crystal & space group & case & method & calculated band gap [eV] \\
\hline
SnZrCl₆ & P-31c & - & HSE06 & 3.6 \\
GaInPSb & R3m & +1.2% [0001] uniaxial strain & WC & 0.0 \\
CuBF₅ & C2/c & - & r2SCAN+U & 3.5 \\
GeSc₂Se₄ & R3m & - & HSE03 & 0.3 \\